compound  space group  system  theory  remark  result
LiNb3O8 (lithium triniobate)  P21/c  -  r²SCAN  -  pressure coefficient of the highest-frequency mode 2.7 cm-1/GPa; Grüneisen parameter of the highest-frequency mode 0.31; minimum Grüneisen coefficient of vibrational modes with wavenumbers of at least 50 cm-1 -0.39; bulk modulus 105 GPa
Eu3InO  Pm-3m  dilute Se solute  r²SCAN+rVV10  it replaces In; with a chemical potential of -1.59 eV for the replaced atom  E_sol relative to the pure solute element -3.92 eV
Lu5Ru2O12  C2/m  (11-1) surface, ending in Lu over 2 O  r²SCAN  -  m_loc of the uppermost Ru sites 0.43 μB
YbAuIn  P-62m  (10-10) surface, 6.7 Å film  PET-OMat-S (machine-learned potential)  -  E_surf 1.08 J/m²
CaCu2S2  P-3m1  Mg replacing Cu, under the most favorable growth conditions for the defect  r²SCAN with HSE06 band edges  -  ΔE_f(q = +1) with the Fermi energy at the VBM 0.35 eV; ΔE_f(q = 0) with the Fermi energy at the VBM 2.75 eV
Ti2Se9(01-1) slab  P-1  3 Se termination above Se, from the bulk band edges  r²SCAN+rVV10  -  conduction band minimum below the vacuum level 4.73 eV
C9H14Cl2OTi  P21  -  r²SCAN+rVV10  -  magnitude of e²qQ/h at the O site 11.0 MHz; maximum oxygen nuclear quadrupole resonance (NQR) frequency 3.01 MHz
VF4 homobilayer  -  -  r²SCAN+rVV10  -  work of separation 0.246 J/m²; shear stiffness per unit area 38.2 GPa/nm; interlayer gap d_gap (nucleus to nucleus) 1.41 Å
film of Pt3Sn(111) on ReB2(10−10) (rhenium diboride type)  -  -  r²SCAN+rVV10  -  work of separation 4.12 J/m²; metal–substrate work of adhesion W_a (not exceeding 2σ_metal) 3.42 J/m²; contact angle (CA) 0 degrees; interface distance d_int 1.98 Å
La2W3O12 (lanthanum(III) tungstate)  C2/c  -  r²SCAN+U  -  magnetic moment per atom 0.00 μB/atom
TiGeO4  I-4m2  -  GLLB-SC  -  calculated min. direct gap 4.740 eV
Cs3NaOs2O8  P-3m1  -  r²SCAN  -  volume 20.3 Å³/atom